Computed values

- B4C in Cm, electrons as charge carriers: PBEsol on HSE06 bands (remark: Along at least one direction, the mobility isn't converged; The power factor isn't converged with the carriers' mesh of wavevectors) effective density of states at 300 K 5.0 ×10¹⁹ per cm³, modelled Seebeck coefficient at 1e18 per cm3 at 300 K -530 μV/K, modelled highest power factor at 300 K 97 μW/(cm K²), electronic permittivity 6.40, static permittivity 7.6, highest phonon energy 206 meV